At the GGA-PBEsol level, cubic Ag2HfSO6 in Fm-3m shows a cell volume (Z = 4) of 415.3 Å³.

According to r²SCAN, orthorhombic Nb11V intermetallic in Cmmm has a cell volume of 423.7 Å³, a number of formula units Z of 2 and a volume per atom of 17.66 Å³.

According to GGA-PBEsol, tetragonal KMgP (potassium magnesium phosphide) in P4/nmm has a cell volume of 147.1 Å³ and a number of formula units Z of 2.

According to r²SCAN, cubic Sc8Ni2Ru3Rh3 intermetallic in Pm-3m has a cell volume (16 atoms) of 259.4 Å³.

According to r2SCAN+D3(BJ), monoclinic Cu3Cd2AsO6 in C2/m has a cell volume (24 atoms) of 308.1 Å³ and a volume per atom of 12.84 Å³.

At the GGA-PBEsol level, trigonal Cd4Pb2SeS5 in P3m1 shows a cell volume of 336.8 Å³ and a number of formula units Z of 1.

At the HSE level, rhombohedral VPdS2 (vanadium palladium sulfide) in R-3m shows a cell volume (hexagonal axes, 12 atoms) of 186.5 Å³.

At the LDA level, tetragonal WSi (tungsten silicide) in P4/nmm shows a cell volume (Z = 2) of 55.10 Å³.